Calculated properties

We ran r2SCAN on MgBeO₂ (Pna2₁) and found that its calculated minimum direct band gap is 5.57 eV.
We ran r2SCAN+U on CrTiO₃ (Pnma) and found that its calculated minimum direct band gap is 1.17 eV.
When Hf₂ZrGeO₈ (I4̄2m) is calculated with HSE06, the calculated minimum direct band gap is 6.08 eV.
We ran HSE06 on BaSm2PtO5 (P4/mbm) (remark: 4f levels left out) and found that its calculated minimum direct band gap is 4.01 eV.